Sn2Ge2S3Te (Pm) was studied in rev-vdW-DF2, where its unit cell volume equals 210.1 Å³ and its number of formula units Z equals 1. Ge2Si5C (Pmm2) was studied in DFT-PBEsol, where its unit cell volume (8 atoms) equals 143.9 Å³. AgCuZnSiSe4 (I-4, no. 82) was studied in DFT-PBEsol, where its cell volume V equals 353.5 Å³ and its number of formula units Z equals 2. Ti4Ge2SnPb (P2/m) was studied in MS0, where its unit cell volume (Z = 1) equals 154.8 Å³. Within PET-OMAD-S (machine-learned potential), MgHg2Be2Te5 (R3m, no. 160) is found to have a conventional cell volume (hexagonal axes, Z = 6) of 1746 Å³. RbCs2As (Fm-3m, no. 225) was studied in PET-MAD-S 1.6 (machine-learned potential), where its conventional cell volume (Z = 4) equals 665.9 Å³. Zn3CdHg2S6 (P1, no. 1) was studied in Stillinger-Weber (force field), where its cell volume equals 267.5 Å³ and its number of formula units Z equals 1. Within DFT-PBE, Zr3Os4Si2 (P-6) is found to have a cell volume V of 146.7 Å³ and a number of formula units Z of 1. Within DFT-r2SCAN, BaNiSn2 (R-3m, no. 166) is found to have a volume of the unit cell (hexagonal axes) of 325.7 Å³ and a number of formula units Z of 3. zinc-blende cadmium selenide (F-43m, no. 216) was studied in DFT (LDA), where its unit cell volume (Z = 4) equals 220.3 Å³. Li3ScP2 (P-3m1, no. 164) was studied in DFT-r2SCAN, where its volume of the unit cell equals 87.66 Å³ and its number of formula units Z equals 1. NaAgBi2W4O16 (Cm, no. 8) was studied in DFT-r2SCAN, where its volume of the unit cell (48 atoms) equals 645.5 Å³. Within DFT-HSE06, Fe17O18 (P-1, no. 2) is found to have a volume of the conventional unit cell of 360.1 Å³, a number of atoms in the cell of 35 and a volume per atom of 10.29 Å³. Within DFT-r2SCAN, InGa4PBi4 (R3m, no. 160) is found to have a unit-cell volume (hexagonal axes, Z = 3) of 925.1 Å³. RbK4F5 (C2/m, no. 12) was studied in DFT-PBEsol, where its cell volume equals 387.1 Å³ and its number of formula units Z equals 2. Within DFT-PBE, ZrTi3O8 (Cmmm) is found to have a volume of the conventional unit cell of 270.1 Å³, a number of atoms in the cell of 24 and a volume per atom of 11.25 Å³.